Calculated properties

crystal & space group & system & method & remark & result \\
\hline
hexagonal perovskite barium nickel trioxide & - & $\mathrm{Lu_{Ba}}$ center, sublattice concentration 1/6 & r²SCAN & - & total spin moment per cell 1 μB; largest on-site spin moment 0.823 μB \\
In$_{0.933}$Sc$_{0.067}$N & P6$_{3}$mc & random mixed crystal & r²SCAN & - & E$_{mix}$ 13.9 meV per atom; interaction parameter Ω 0.447 eV per shared site; D$_{calc}$ 6.65 g cm⁻³; relative excess volume V^E/V$_{Vegard}$ 0.3 % \\
TaHfMo4 & P-3m1 & - & optB88-vdW & - & ΔH$_{f}$ -0.06 eV per atom \\
CsYCr$_{2}$O$_{8}$ & P$\bar{3}$m1 & - & r²SCAN & - & avg. Bader charge (Cs) 0.93 e; avg. Bader charge (Y) 2.34 e; avg. Bader charge (Cr) 2.22 e; avg. Bader charge (O) -0.96 e \\
DyMoO4Cl & C2/m & Zr on Dy's site, in the growth that favours it most & r²SCAN with HSE06 band edges & further charges may be stable & ΔH$_{f}$ (E$_{F}$ = E$_{VBM}$ + E$_{g}$/2) 0.32 eV \\
Ti$_{2}$ZnN & P6$_{3}$/mmc & - & optB88-vdW & - & ΔH$_{f}$ -1.26 eV per atom \\
VCoRhIr & Pmmm & - & r²SCAN & - & stiffness coefficient c$_{44}$ 222 GPa; stiffness coefficient c$_{55}$ 184 GPa; stiffness coefficient c$_{66}$ 188 GPa \\
Ca$_{2}$PtAuAl$_{4}$ & Amm2 & - & r²SCAN & - & spectral reflectance R(λ) at 450 nm 49 %; spectral reflectance R(λ) at 550 nm 48 %; spectral reflectance R(λ) at 633 nm 47 %; spectral reflectance R(λ) at 650 nm 49 % \\
Y$_{4}$Ni$_{3}$MnO$_{12}$ & P$\bar{1}$ & - & r²SCAN+U & - & shear modulus 90.9 GPa; Young's modulus of elasticity 236 GPa; Poisson ratio (ν) 0.30; D$_{calc}$ 6.03 g cm⁻³; bulk modulus of elasticity 192 GPa; Ranganathan–Ostoja-Starzewski anisotropy index 0.17 \\
ZrPtGa$_{2}$ & Pnma & (001)-oriented surface, d$_{slab}$ = 4.9 Å & r²SCAN & - & surface energy 1.65 J m-2 \\
MnRh$_{4}$AuGa$_{2}$ & P4/mmm & - & r²SCAN + spin-orbit coupling & - & net spin magnetization 0.57 T \\
Mo$_{4}$Cr$_{3}$WMn$_{4}$Al$_{4}$ & P$\bar{4}$3m & - & DFT-LDA & - & DOS within ~0.4 eV of E$_{F}$ 0.979 states/eV per atom; spin polarization around the Fermi energy -21.72 %; largest on-site spin moment 0.990 μB; E$_{mix}$ (ref. MoCrMnAl and MoWMnAl, both F$\bar{4}$3m) 8.654 meV per atom \\
CoSi(111) grown on Sm(0001) & - & - & r²SCAN+rVV10 & - & work of separation 3.96 J m-2; closest atomic contact across the interface 2.76 Å; Φ(CoSi) − Φ(Sm) 1.51 eV \\
Li$_{4}$CuOsO$_{6}$ & C2 & - & r²SCAN+U & - & minimum osmium–oxygen bond distance d$_{min}$ 1.87 Å; minimum copper–oxygen bond distance d$_{min}$ 1.97 Å; minimum lithium–oxygen bond distance d$_{min}$ 2.00 Å \\
Zn$_{2}$MnN$_{3}$ & Cmc2$_{1}$ & - & r²SCAN & - & largest magnetic moment from the spin density integrated over an atomic sphere 1.62 μB; energy by which the best altermagnetic configuration is favored over the best non-altermagnetic one -55 meV per magnetic atom \\
P-phase copper(I) tetrathiomolybdate & - & $\mathrm{V_{Mo}}$ center & r²SCAN+rVV10 with HSE06 band edges & - & (0/+) charge transition level above the VBM 0.30 eV; (0/+) charge transition level below the CBM 1.53 eV; (-/0) charge transition level above the VBM 1.66 eV; (-/0) charge transition level below the CBM 0.17 eV \\
Na2Si3O7 & P21/c & - & r²SCAN & - & stiffness coefficient c$_{11}$ 130 GPa; stiffness coefficient c$_{12}$ 25.6 GPa; stiffness coefficient c$_{13}$ 42.7 GPa; stiffness coefficient c$_{22}$ 90.0 GPa; stiffness coefficient c$_{23}$ 35.1 GPa; stiffness coefficient c$_{33}$ 91.0 GPa \\
AgAlTeSe & I212121 & Sr on Ag's site, in the growth that favours it most & r²SCAN+rVV10 with HSE06 band edges & - & ΔH$_{f}$ (E$_{F}$ = E$_{VBM}$ + E$_{g}$/2) 1.52 eV \\
Y2Ni2Al3 & C2/m & - & r²SCAN & - & electric field gradient V$_{zz}$ at Y -7.58 ×10²¹ V/m²; Y quadrupolar asymmetry parameter η$_{Q}$ 0.69; electric field gradient V$_{zz}$ at Ni 1.95 ×10²¹ V/m²; Ni quadrupolar asymmetry parameter η$_{Q}$ 0.16; magnitude of the Ni quadrupole coupling constant 7.62 MHz; highest zero-field quadrupole resonance frequency of the Ni nuclei 3.83 MHz \\
La$_{3}$MnAl$_{3}$Ge$_{2}$ & P$\bar{6}$2m & - & r²SCAN + spin-orbit coupling & - & m$_{L}$(La) with spins along the a direction -0.001 μB \\
KTlPtF$_{6}$ & P$\bar{3}$1c & - & r²SCAN & - & calculated lowest direct bandgap 2.96 eV; calculated E$_{gap}$ with SO coupling 2.73 eV \\
NaCuFeTeSe & P3m1 & - & PET-OMat-S (machine-learned potential) & - & B$_{0}$ 36 GPa \\
SrVN2 & P4/nmm & - & PBEsol+DMFT at 600 K & - & magnetic-ion PDOS normalized to the total DOS at the poorer DMFT gap edge (0 when the gap is absent or determined by a wide band) 0.00 % \\
TaWSe2Te2 & P-6m2 & - & rVV10 & - & C$_{33}$ 52.57 GPa; C$_{44}$ 13.17 GPa; ν$_{VRH}$ 0.322 \\
magnesium monoxide & - & $\mathrm{Al_{Mg}}$–$\mathrm{B_{Mg}}$ complex & PBE0 & Al_Mg–B_Mg can rearrange into a lower defect & metastable (0/+) charge transition level above the VBM 6.16 eV \\
TiTa$_{3}$Mo$_{2}$ & P4/mmm & - & r²SCAN & - & calculated band gap E$_{g}$ 0.00 eV \\
Co$_{5}$B$_{16}$ & Pmma & - & r²SCAN & - & Co 3d orbital occupancy per atom 7.8; E$_{F}$-referenced center of mass of the occupied Co 3d partial DOS -2.66 eV; B 2p orbital occupancy per atom 2.5; E$_{F}$-referenced center of mass of the occupied B 2p partial DOS -6.21 eV \\
V$_{12}$GaSi$_{3}$ & Pmmm & - & r²SCAN & - & V 3d orbital occupancy per atom 4.0; E$_{F}$-referenced center of mass of the occupied V 3d partial DOS -1.53 eV; Ga 4s orbital occupancy per atom 1.2; E$_{F}$-referenced center of mass of the occupied Ga 4s partial DOS -7.33 eV; Ga 4p orbital occupancy per atom 2.8; E$_{F}$-referenced center of mass of the occupied Ga 4p partial DOS -2.79 eV \\
magnesium carbodiimide & P6$_{3}$/mmc & - & GGA-PBEsol & - & lowest zone-center optical phonon frequency (negative if imaginary) 30.33 cm^-1 \\
Sr$_{4}$AgAuN & Cmcm & - & r²SCAN & - & unscreened Drude plasma energy 2.67 eV; smallest principal value of unscreened ħω_p 2.35 eV; lowest plasmon energy 6.46 eV; percentage of solar radiation absorbed by an opaque slab 54 %; fraction of daylight transmitted by a 10-nm-thick film 56 %; hyperbolic bandwidth 0.00 eV \\
beta-lithium orthoarsenate & - & p-type carriers & HSE06 + spin-orbit coupling & - & absolute Seebeck coefficient S(T = 600 K) at doping level N = 1e+18 cm⁻³ 833 uV/K; absolute Seebeck coefficient S(T = 600 K) at doping level N = 1e+19 cm⁻³ 634 uV/K; absolute Seebeck coefficient S(T = 600 K) at doping level N = 1e+20 cm⁻³ 437 uV/K; absolute Seebeck coefficient S(T = 600 K) at doping level N = 1e+21 cm⁻³ 248 uV/K \\
gallium mononitride & - & $\mathrm{Ca_{Ga}}$–$\mathrm{V_{Ga}}$ complex & HSE & Ca_Ga–v_Ga(-4) may not be converged; Ca_Ga–v_Ga can rearrange into a lower defect & μ$_{spin}$(q = -4) 0 μB \\